Computed values

We ran r2SCAN with HSE06 band edges on a Sc-on-Cu antisite (Sc_Cu) in delafossite CuScO2 in R-3m and found that its (-1/-2) level relative to the valence band maximum is 3.17 eV and its (-1/-2) level's depth below the conduction band minimum is 0.43 eV.